DFT results

Task: estimate the r²SCAN result for Sc5Zn (space group C2/m).
Answer: E$_{hull}$ 64 meV/atom, cohesive energy of the solid 3.68 eV per atom, Fermi-level density of states 0.98 per eV per atom, band-structure Sommerfeld coefficient γ$_{band}$ 13.86 mJ/(mol K²) and mass density 3.50 g/cm^3

Q: What does r²SCAN give for the Ru-Rh compound Ru$_2$Rh (space group No. 12)?
A: The E$_{hull}$ is 14 meV/atom, the cohesive energy of the solid is 6.01 eV per atom, the Fermi-level density of states is 0.93 per eV per atom, the band-structure Sommerfeld coefficient γ$_{band}$ is 6.54 mJ/(mol K²) and the mass density is 12.45 g/cm^3.

Task: estimate the r²SCAN result for MgAu7 (space group I4/mmm).
Answer: E$_{hull}$ 0.0 meV/atom, cohesive energy of the solid 3.42 eV per atom, Fermi-level density of states 0.26 per eV per atom, band-structure Sommerfeld coefficient γ$_{band}$ 4.88 mJ/(mol K²), mass density 16.75 g/cm^3 and energy of formation including the spin-orbit interaction -0.214 eV per atom

Q: What does r²SCAN give for the Zr-Ti-Mo-Rh compound ZrTiMoRh (space group No. 99)?
A: The E$_{hull}$ is 74 meV/atom, the cohesive energy of the solid is 5.83 eV per atom, the Fermi-level density of states is 0.85 per eV per atom, the band-structure Sommerfeld coefficient γ$_{band}$ is 8.04 mJ/(mol K²) and the mass density is 8.43 g/cm^3.

Task: estimate the r²SCAN result for Co4Pt (space group Imma).
Answer: E$_{hull}$ 50 meV/atom, cohesive energy of the solid 4.96 eV per atom, Fermi-level density of states 0.63 per eV per atom, band-structure Sommerfeld coefficient γ$_{band}$ 7.45 mJ/(mol K²), mass density 12.05 g/cm^3 and energy of formation including the spin-orbit interaction -0.039 eV per atom

Q: What does r²SCAN give for Sr2PtGa3Al4 (space group P-4m2)?
A: The E$_{hull}$ is 95 meV/atom, the cohesive energy of the solid is 3.78 eV per atom, the Fermi-level density of states is 0.30 per eV per atom, the band-structure Sommerfeld coefficient γ$_{band}$ is 7.1 mJ/(mol K²), the mass density is 5.53 g/cm^3 and the energy of formation including the spin-orbit interaction is -0.554 eV per atom.

Task: estimate the r²SCAN+rVV10 result for Y$_5$Te$_4$S (space group No. 139).
Answer: E$_{hull}$ 66 meV/atom, cohesive energy of the solid 5.15 eV per atom, Fermi-level density of states 0.40 per eV per atom, band-structure Sommerfeld coefficient γ$_{band}$ 9.4 mJ/(mol K²), mass density 5.97 g/cm^3 and energy of formation including the spin-orbit interaction -1.667 eV per atom

Q: What does r²SCAN+rVV10 give for Mg4In3Bi4 (space group Immm)?
A: The E$_{hull}$ is 76 meV/atom, the cohesive energy of the solid is 2.43 eV per atom, the Fermi-level density of states is 0.32 per eV per atom, the band-structure Sommerfeld coefficient γ$_{band}$ is 8.2 mJ/(mol K²), the mass density is 6.91 g/cm^3 and the energy of formation including the spin-orbit interaction is -0.105 eV per atom.

Q: What does r²SCAN give for Sc6NiSe2 (space group P-62m)?
A: The E$_{hull}$ is 75 meV/atom, the cohesive energy of the solid is 4.63 eV per atom, the Fermi-level density of states is 1.02 per eV per atom, the band-structure Sommerfeld coefficient γ$_{band}$ is 21.69 mJ/(mol K²) and the mass density is 4.58 g/cm^3.

Q: What does r²SCAN+rVV10 give for Y$_8$GeTe$_3$S$_3$ (space group No. 166)?
A: The E$_{hull}$ is 54 meV/atom, the cohesive energy of the solid is 5.41 eV per atom, the Fermi-level density of states is 0.40 per eV per atom, the band-structure Sommerfeld coefficient γ$_{band}$ is 14.2 mJ/(mol K²), the mass density is 5.35 g/cm^3 and the energy of formation including the spin-orbit interaction is -1.703 eV per atom.

Task: estimate the r²SCAN result for TiSiSe (space group No. 129).
Answer: E$_{hull}$ 0.0 meV/atom, cohesive energy of the solid 4.90 eV per atom, Fermi-level density of states 0.23 per eV per atom, band-structure Sommerfeld coefficient γ$_{band}$ 1.59 mJ/(mol K²) and mass density 4.90 g/cm^3

Q: What does r²SCAN give for the Sr-Au-Zn compound SrAu$_2$Zn$_3$ (space group No. 12)?
A: The E$_{hull}$ is 41 meV/atom, the cohesive energy of the solid is 2.62 eV per atom, the Fermi-level density of states is 0.30 per eV per atom, the band-structure Sommerfeld coefficient γ$_{band}$ is 4.26 mJ/(mol K²), the mass density is 9.11 g/cm^3 and the energy of formation including the spin-orbit interaction is -0.459 eV per atom.

Q: What does r²SCAN give for copper nickel sulfide (CuNiS$_2$) (space group No. 115)?
A: The E$_{hull}$ is 32 meV/atom, the cohesive energy of the solid is 3.98 eV per atom, the Fermi-level density of states is 0.66 per eV per atom, the band-structure Sommerfeld coefficient γ$_{band}$ is 6.20 mJ/(mol K²) and the mass density is 4.60 g/cm^3.

Q: What does r²SCAN give for the Ni-Rh-Cu-In compound NiRh$_4$CuIn$_2$ (space group No. 123)?
A: The E$_{hull}$ is 58 meV/atom, the cohesive energy of the solid is 4.60 eV per atom, the Fermi-level density of states is 0.47 per eV per atom, the band-structure Sommerfeld coefficient γ$_{band}$ is 8.88 mJ/(mol K²) and the mass density is 10.86 g/cm^3.

Q: What does r²SCAN give for the Fe-Ni-Pt compound Fe$_4$Ni$_5$Pt$_4$ (space group No. 87)?
A: The E$_{hull}$ is 60 meV/atom, the cohesive energy of the solid is 5.18 eV per atom, the Fermi-level density of states is 0.48 per eV per atom, the band-structure Sommerfeld coefficient γ$_{band}$ is 14.7 mJ/(mol K²), the mass density is 13.06 g/cm^3 and the energy of formation including the spin-orbit interaction is -0.197 eV per atom.

Q: What does r²SCAN give for lanthanum rhodium gallium arsenide (La$_2$Rh$_4$GaAs$_3$) (space group No. 115)?
A: The E$_{hull}$ is 51 meV/atom, the cohesive energy of the solid is 5.15 eV per atom, the Fermi-level density of states is 0.63 per eV per atom, the band-structure Sommerfeld coefficient γ$_{band}$ is 14.9 mJ/(mol K²) and the mass density is 8.82 g/cm^3.

Task: estimate the r²SCAN result for HfTi$_3$Sb$_2$As$_2$ (space group No. 156).
Answer: E$_{hull}$ 2 meV/atom, cohesive energy of the solid 4.77 eV per atom, Fermi-level density of states 0.38 per eV per atom, band-structure Sommerfeld coefficient γ$_{band}$ 7.12 mJ/(mol K²), mass density 7.51 g/cm^3 and energy of formation including the spin-orbit interaction -0.867 eV per atom

Q: What does r²SCAN give for the La-Mg-Zn-In compound La$_2$MgZn$_4$In$_3$ (space group No. 115)?
A: The E$_{hull}$ is 22 meV/atom, the cohesive energy of the solid is 2.72 eV per atom, the Fermi-level density of states is 0.35 per eV per atom, the band-structure Sommerfeld coefficient γ$_{band}$ is 8.2 mJ/(mol K²) and the mass density is 6.61 g/cm^3.

Task: estimate the r²SCAN result for Mg3PdIn (space group C2/m).
Answer: E$_{hull}$ 21 meV/atom, cohesive energy of the solid 2.70 eV per atom, Fermi-level density of states 0.25 per eV per atom, band-structure Sommerfeld coefficient γ$_{band}$ 2.95 mJ/(mol K²) and mass density 4.75 g/cm^3

Task: estimate the r²SCAN result for the Co-Rh-Ga compound CoRhGa$_2$ (space group No. 123).
Answer: E$_{hull}$ 7 meV/atom, cohesive energy of the solid 4.41 eV per atom, Fermi-level density of states 0.34 per eV per atom, band-structure Sommerfeld coefficient γ$_{band}$ 3.24 mJ/(mol K²) and mass density 9.88 g/cm^3

Task: estimate the r²SCAN result for barium ytterbium tantalum oxide (Ba$_3$YbTa$_2$O$_9$) (space group No. 164).
Answer: E$_{hull}$ 0.0 meV/atom, cohesive energy of the solid 6.65 eV per atom, Fermi-level density of states 0.24 per eV per atom, band-structure Sommerfeld coefficient γ$_{band}$ 8.4 mJ/(mol K²), mass density 8.23 g/cm^3 and energy of formation including the spin-orbit interaction -3.344 eV per atom

Task: estimate the r²SCAN result for Ce5NiPb3 (space group P63/mcm).
Answer: E$_{hull}$ 72 meV/atom, cohesive energy of the solid 4.24 eV per atom, Fermi-level density of states 0.74 per eV per atom, band-structure Sommerfeld coefficient γ$_{band}$ 15.75 mJ/(mol K²), mass density 8.38 g/cm^3 and energy of formation including the spin-orbit interaction -0.603 eV per atom

Q: What does r²SCAN give for the Ca-Hg compound CaHg$_3$ (space group No. 194)?
A: The E$_{hull}$ is 0.0 meV/atom, the cohesive energy of the solid is 1.30 eV per atom, the Fermi-level density of states is 0.41 per eV per atom, the band-structure Sommerfeld coefficient γ$_{band}$ is 3.88 mJ/(mol K²), the mass density is 10.85 g/cm^3 and the energy of formation including the spin-orbit interaction is -0.472 eV per atom.
When it is measured, the formation enthalpy is -180 kJ/mol (298 K, Knudsen effusion mass spectrometry).

Task: estimate the r²SCAN result for Sc$_4$AuC$_2$P (space group No. 187).
Answer: E$_{hull}$ 82 meV/atom, cohesive energy of the solid 5.64 eV per atom, Fermi-level density of states 0.20 per eV per atom, band-structure Sommerfeld coefficient γ$_{band}$ 3.84 mJ/(mol K²), mass density 5.49 g/cm^3 and energy of formation including the spin-orbit interaction -0.869 eV per atom